{"formula": "NiAs-type ScTe", "sg": "P63/mmc", "case": "-1.5% biaxial strain in the (10-10) plane", "xc": "DFT-r2SCAN", "R at 589 nm [%]": 21.30, "refractive index n (λ = 589 nm)": 1.747, "extinction coefficient k at 589 nm": 1.155, "refractive index n (λ = 193 nm)": 2.034, "extinction coefficient k at 193 nm": 2.329}
{"formula": "lanthanum scandium aluminum oxide (LaScAl2O6)", "sg": "No. 164", "case": "+0.5% uniaxial strain along [11-20]", "xc": "DFT-HSE06", "R at 589 nm [%]": 9.992, "refractive index n (λ = 589 nm)": 1.924, "extinction coefficient k at 589 nm": 0.000, "refractive index n (λ = 193 nm)": 2.505, "extinction coefficient k at 193 nm": 0.429}
{"formula": "CoB", "sg": "Pnma", "case": "+1.5% biaxial strain in the (100) plane", "xc": "DFT-r2SCAN", "R at 589 nm [%]": 60.38, "refractive index n (λ = 589 nm)": 3.011, "refractive index n (λ = 193 nm)": 2.104}
{"formula": "vanadium silicide (V7Si)", "sg": "No. 139", "xc": "DFT-r2SCAN", "remark": "doubtful: two programs disagree under PBEsol", "R at 589 nm [%]": 48.64, "extinction coefficient k at 589 nm": 2.658, "extinction coefficient k at 193 nm": 2.286}